DFT results

crystal & theory & remark & S_vib at T = 300 K [k_B per atom] & zero-point energy [meV atom⁻¹] \\
\hline
a-C:H (44 at.% H, ρ = 1.587 g/cm³) & r2SCAN+rVV10 & a learned potential made the glass & 0.747 & 227 \\